First-principles data

| Compound | Symmetry | Case | Method | Result |
|---|---|---|---|---|
| KAgF6 | R-3m, no. 166 | (11-20) face, slab thickness = 11.5 Å | LDA | surface IP 9.40 eV |
| In2CuMnS4 | I-42m, no. 121 | - | r²SCAN | cell parameter a 5.727 Å; c-axis lattice parameter 11.20 Å |